First-principles data

rhombohedral PtMnO₃ [R3̄] | DFT (LDA) | largest spin moment on one atom 4.175 μB
Ca2AlCrF10 [P-1], at 6 GPa | SCAN0 | largest spin moment on one atom 2.862 μB
cubic Bi₄Ni₄Ce₃La [P4̄3m] | DFT (r2SCAN) | largest spin moment on one atom 0.683 μB
trigonal TaMo₂VSe₈ [P3m1] | hybrid DFT (HSE06) | largest spin moment on one atom 1.332 μB